Q: What does r²SCAN+rVV10 give for Pt$_{3}$Se$_{4}$ in C2/m (remark: doubtful: it includes the strain energy of another functional's geometry)?
A: The energy of formation is -0.21 eV per atom.

Q: What does r²SCAN+U give for Ag$_{3}$CoF$_{6}$ in P2$_{1}$/c?
A: The bulk modulus is 63 GPa.